Calculated properties

platinum(111) (Fm-3m) on nickel(110) (Fm-3m), coincidence cell 3
functional: r²SCAN+rVV10
work of separation: 4.46 J/m²
shortest distance across: 2.44 Å
contact potential: 1.50 eV

zinc tin phosphide (101) (I-42d) on indium nitride (11-20) (P63mc)
functional: r²SCAN+rVV10
work of separation: 1.58 J/m²
shortest distance across: 1.75 Å
interface dipole: 0.454 eV

yttrium disilicide (001) (I41/amd) on copper(100) (Fm-3m)
functional: r²SCAN+rVV10
work of separation: 2.70 J/m²
shortest distance across: 2.22 Å
contact potential: -0.0492 eV

lithium chloride (100) (Fm-3m) on strontium metasilicate (100) (C2/c), coincidence cell 2
functional: r²SCAN+rVV10
work of separation: 0.686 J/m²
shortest distance across: 1.88 Å
interface dipole: 1.66 eV

I4/mmm Ba2ZrO4(001) on P63/mmc YSF(10-10)
functional: r²SCAN+rVV10
work of separation: 0.66 J/m²
shortest distance across: 2.12 Å
interface dipole: -1.90 eV

selenium(10-10) (P3121) on indium monoselenide (0001) (R3m)
functional: r²SCAN+rVV10
work of separation: 0.206 J/m²
shortest distance across: 3.35 Å
interface dipole: 0.000263 eV

platinum(111) (Fm-3m) on Pt3Ge2(001) (Pnma)
functional: r²SCAN+rVV10
work of separation: 2.92 J/m²
shortest distance across: 2.35 Å
contact potential: 0.946 eV

potassium lutetium sulfide (10-14) (R-3m) on lead selenide (110) (Fm-3m), coincidence cell 2
functional: r²SCAN+rVV10
work of separation: 0.481 J/m²
shortest distance across: 2.96 Å
interface dipole: -0.555 eV

molybdenum disulfide (0001) (R3m) on BaAu2P4(111) (Fddd), coincidence cell 2
functional: r²SCAN+rVV10
work of separation: 0.688 J/m²
shortest distance across: 2.33 Å
interface dipole: 0.933 eV

copper(I) chloride (100) (F-43m) on Bi2TeO6(010) (Cmce)
functional: r²SCAN+rVV10
work of separation: 1.07 J/m²
shortest distance across: 1.90 Å
interface dipole: -0.251 eV

hafnium(10-10) (P63/mmc) on BaAl2Te4(100) (P4/nbm)
functional: r²SCAN+rVV10
remark: this method failed a lab check: work of separation
work of separation: 1.86 J/m²

silver(111) (Fm-3m) on cobalt monogermanide (100) (C2/m)
functional: r²SCAN+rVV10
work of separation: 2.14 J/m²
shortest distance across: 2.62 Å
contact potential: -0.0983 eV